ordered SrMg0.5Zn1.5 in Imm2
functional: r²SCAN
density of electronic states at εF: 0.72 per eV per atom